| Compound | Space group | Theory | Result |
|---|---|---|---|
| Sr₂Pd₃Sb₂ | P2₁/c | r²SCAN+rVV10 | conventional cell volume (Z = 2) 351.8 Å³; volume per atom 25.13 Å³ |
| RbZnAlF₆ | Imma | r²SCAN+rVV10 | cell volume V (Z = 4) 495.7 Å³ |
| TiMoGeC₃ | P3m1 | DFT (PBEsol) | cell volume V (12 atoms) 149.6 Å³ |
| Mo₃Ag | Cmmm | r²SCAN+rVV10 | unit cell volume 126.7 Å³; number of atoms in the cell 8 |
| Ba₂VSe₄ | Pnma | r2SCAN meta-GGA | conventional cell volume 852.0 Å³; number of atoms in the cell 28 |
| CrCo₂In | Fm3̄m | PET-OMat-S (machine-learned potential) | unit cell volume (16 atoms) 211.4 Å³ |
| Li₃MgRh₄Zn₄ | Cm | DFT (PBEsol) | unit cell volume 317.9 Å³; number of atoms in the cell 24 |
| MgMn₂PbO₆ | R3 | DFT (PBEsol) | unit cell volume (hexagonal axes) 314.1 Å³; number of formula units Z 3 |
| Sr₂CuAg | P2₁/m | r2SCAN meta-GGA | unit cell volume (Z = 2) 239.6 Å³; volume per atom 29.95 Å³ |
| CsCu₂I₃ | Cmcm | r²SCAN+rVV10 | unit cell volume 813.4 Å³; number of formula units Z 4 |
| Cs₂CoSeSF | Cm | r²SCAN+rVV10 | volume of the unit cell (Z = 2) 273.3 Å³ |
| Mg2VS3 | P-3m1 | r²SCAN+rVV10 | cell volume V (Z = 3) 305.6 Å³; volume per atom 16.98 Å³ |
| PbSiO₃ (lead metasilicate) | Pcca | r2SCAN meta-GGA | volume of the conventional unit cell 274.6 Å³; number of formula units Z 4 |
| Ba2ZnBi2 | Ibam | PET-OMat-S (machine-learned potential) | volume of the unit cell (20 atoms) 780.9 Å³ |
| hexagonal titanium diboride | - | HSE06+D3 | cell volume V (Z = 1) 24.27 Å³ |
| Na₂LiAgCl₄ | R3̄m | DFT (PBE) | conventional cell volume (hexagonal axes) 518.6 Å³; number of formula units Z 3 |
| HgF | I4/mmm | DFT (PBEsol) | conventional cell volume 147.5 Å³; number of atoms in the cell 8; volume per atom 18.44 Å³ |
| antiperovskite Sc₃InN | Pm3̄m | DFT (PBEsol) | conventional cell volume 86.35 Å³; number of formula units Z 1 |
| Mg₂VMn₂O₈ | Pmn2₁ | PBE+U | cell volume (26 atoms) 279.0 Å³; volume per atom 10.73 Å³ |
| NiFe | Pm-3m | SevenNet-l3i5 (machine-learned potential) | cell volume V 22.56 Å³; number of atoms in the cell 2; volume per atom 11.28 Å³ |
| Ag₂Cu | P4/nmm | r2SCAN meta-GGA | unit cell volume (6 atoms) 92.10 Å³ |
| Pb (metallic lead) | Fm3̄m | optB88-vdW | unit cell volume (4 atoms) 126.8 Å³; volume per atom 31.70 Å³ |
| KSrPuBr₆ | P3̄1c | r²SCAN+U | unit cell volume 712.6 Å³; number of formula units Z 2 |
| Zr₂AgAl₃ | R3̄m | r2SCAN meta-GGA | volume of the unit cell (hexagonal axes) 321.2 Å³; number of formula units Z 3 |